DFT results

r2SCAN+rVV10 gives orthorhombic RbMgAuTe$_{2}$ (space group Cmme) an E$_{hull}$ of 21 meV per atom, an atomization energy per atom of 3.14 eV/atom, a density of 5.60 g/cc and a formation energy E$_{f}$ calculated with spin–orbit coupling (SOC) of -0.830 eV/atom.
DFT (r2SCAN) gives monoclinic ordered Hf$_{0.5}$Zr$_{0.5}$RhSb (space group Pm) an E$_{hull}$ of 0.0 meV per atom, an atomization energy per atom of 5.77 eV/atom, a density of 9.64 g/cc and a formation energy E$_{f}$ calculated with spin–orbit coupling (SOC) of -1.094 eV/atom.
DFT (r2SCAN) gives monoclinic CaAgIn$_{3}$ (space group P2$_{1}$/m) a Re(ε) at 633 nm of -12 and an ε$_{2}$ at 633 nm of 28.
DFT (r2SCAN) predicts that tetragonal Sr$_{2}$Cu$_{3}$Ga$_{4}$Ge (space group P$\bar{4}$m2) has an ε$_{2}$^inter(3 eV) of 11 and an ε$_{2}$^inter(5 eV) of 6.0.
DFT (r2SCAN) gives monoclinic Cu$_{4}$O (space group C2/m) an E$_{form}$ of -0.3 eV/atom.
DFT (r2SCAN) predicts that monoclinic Cd$_{3}$(SeO$_{3}$)$_{2}$Cl$_{2}$ (space group C2/m) has a hole mass along the b-axis of 1.2 mₑ, a m$_{h}$* (12° from a) of 1.6 mₑ and an effective hole mass along a direction tilted 12° from the normal to the a–b plane of 3.4 mₑ.
hybrid DFT (HSE06) gives a (001)-oriented orthorhombic SnGe$_{2}$ surface (space group Cmcm) (H-terminated 3.4 Å slab) a calculated min. direct gap of 0.669 eV.
DFT (r2SCAN) gives tetragonal Rb$_{5}$Au$_{2}$I (space group I4/mcm) an E$_{form}$ of -0.6 eV/atom.
DFT (r2SCAN) gives monoclinic Ag$_{2}$Mg$_{2}$SiO$_{5}$ (space group Cc) a density of 4.85 g/cc, a formation energy with respect to competing phases of 27 meV per atom and an atomization energy per atom of 4.98 eV/atom.
DFT (r2SCAN) gives monoclinic InTaO$_{4}$ (space group C2/m) a lowest zone-center optical phonon frequency (negative if imaginary) of 69.05 cm⁻¹, an average high-frequency dielectric constant of 3.921 and a static refractive index n(0) averaged over directions of 1.980.
G0W0@r2SCAN (with r2SCAN's spin-orbit coupling added) gives Zn3Se2Cl2 (space group P-4m2) a calculated minimum direct band gap (G0W0+SOC) of 3.75 eV and a calculated E$_{g}$,dir − E$_{g}$ (G0W0+SOC) of 0.00 eV.
DFT (r2SCAN) predicts that MnNi15Zn4 (space group P4/mmm) has an on-site magnetic moment m_Mn of 3.46 μB.
DFT (r2SCAN) gives Cr3Ni (space group Pm-3n) a R(450 nm) of 57 %, a R(550 nm) of 57 %, a R(633 nm) of 55 % and a R(650 nm) of 55 %.
Boltzmann equation in the hybrid HSE06 gives monoclinic MnSiO$_{3}$ (space group C2/c) (remark: without scattering by spins) a HSE06 Boltzmann-transport lattice thermal conductivity anisotropy (highest/lowest direction) at 300 K of 2.90, a smallest principal value of the lattice thermal conductivity tensor at 300 K (HSE06) of 1.69 W/mK and a direction-averaged lattice thermal conductivity κ$_{lat}$ at 300 K from the HSE06 phonon BTE of 2.79 W/mK.
DFT (r2SCAN) predicts that cubic Zr$_{6}$SnBi (space group Pm$\bar{3}$) has an ε$_{2}$^inter(0.5 eV) of 82, an ε$_{2}$^inter(0.75 eV) of 55, an ε$_{2}$^inter(1 eV) of 33, an ε$_{2}$^inter(1.25 eV) of 29, an ε$_{2}$^inter(1.5 eV) of 21 and an ε$_{2}$^inter(2 eV) of 19.
DFT (r2SCAN) predicts that orthorhombic Nb$_{2}$Mo$_{2}$O$_{11}$ (space group P2$_{1}$2$_{1}$2) has an incompressibility of 132 GPa.
r2SCAN+rVV10 gives orthorhombic CsRbTlBi (space group Imm2) a V/N of 43 Å³/atom.
HSE06 + SOC gives valence-band holes in tetragonal BaCuSF (space group P4/nmm) a largest ratio of power factor to scattering time at 300 K of 16 ×10¹⁰ W/(m K² s), a largest ratio of power factor to scattering time at 600 K of 29 ×10¹⁰ W/(m K² s) and a largest ratio of power factor to scattering time at 900 K of 40 ×10¹⁰ W/(m K² s).
hybrid DFT (HSE06) gives rhombohedral Ca$_{3}$ScTa$_{3}$N$_{8}$ (space group R$\bar{3}$m) a calculated band-gap energy of 0.7 eV.
DFT (r2SCAN) gives monoclinic ScHfZr$_{2}$As$_{4}$ (space group P2/m) a Re(ε) at 633 nm of 3.7 and an ε$_{2}$ at 633 nm of 9.2.
DFT (r2SCAN) gives orthorhombic CuMnHfSe$_{4}$ (space group Imma) an elastic constant C$_{11}$ of 120 GPa, an elastic constant C$_{12}$ of 42.3 GPa, an elastic constant C$_{13}$ of 58.9 GPa, an elastic constant C$_{22}$ of 109 GPa, an elastic constant C$_{23}$ of 59.5 GPa and an elastic constant C$_{33}$ of 81.9 GPa.
r2SCAN+U gives orthorhombic MnInCrO$_{4}$ (space group Imma) a site-averaged Mn spin moment (incl. induced contributions) of 5 μB and a site-averaged Cr spin moment (incl. induced contributions) of 3 μB.
DFT (r2SCAN) predicts that tetragonal TiGaAl$_{2}$ (space group P4/mmm) has a wavelength of the reflectance dip of 650 nm and a reflectance at the dip of 43 %.
r2SCAN+rVV10 gives rhombohedral RbPaTe$_{2}$ (space group R$\bar{3}$m) a calculated band-gap energy of 0.0 eV.
DFT (r2SCAN) gives a (101)-oriented tetragonal Ba$_{2}$Mn$_{3}$Sb$_{2}$O$_{2}$ surface (space group I4/mmm) (terminated by half a layer of MnO over Sb) an isotropic surface stress f (tensile positive) of 0.3 N/m.
r2SCAN with HSE06 band edges predicts that Sn vacancy in BiSnSbO6 (space group P312) (in the growth that favours it most) (remark: further charges may be stable) has a formation energy for E$_{F}$ in the middle of the band gap of 3.31 eV.
hybrid DFT (HSE06) gives monoclinic GaAlNSb (space group Cm) (Cm ordering, 58% unlike pairs) (remark: doubtful: it includes the strain energy of another functional's geometry) a configurational energy (Pmc21 ordering taken as zero) of 23.26 meV per atom.
r2SCAN shifted to the HSE06 gap predicts that Ce3N8PuSr4 (space group No. 166) has a static index of refraction (electronic only) of 2.81, a high-frequency relative permittivity of 7.91, an index of refraction at 589 nm of 3.22, a zero-frequency electronic birefringence Δn(0) of 0.344, a birefringence at 589 nm of 0.607 and a threshold energy for direct absorption of 1 per micrometer of 1.51 eV.
DFT (r2SCAN) predicts that rhombohedral YOF (space group R-3m) has an elastic compliance sum S$_{11}$ + S$_{12}$ at 0 K of 4.14 1/TPa, a S$_{13}$ at 0 K of -1.99 1/TPa and a S$_{33}$ at 0 K of 6.75 1/TPa.
DFT (r2SCAN) predicts that hexagonal CaFe$_{6}$Ge$_{6}$ (space group P6/mmm) has a mean interband ε″ (800–2500 nm) of 38.
DFT (r2SCAN) predicts that PaVO5 (space group C2/c) has an E$_{form}$ of -3.2 eV/atom.
r2SCAN+U+rVV10 gives trigonal PbInVCl$_{6}$ (space group P312) a N$_{V}$ (300 K) of 1.2e+20 cm^-3, an energy separation to the next valence band of the same spin of 0.35 eV and an energy distance to the opposite-spin VBM of 0.20 eV.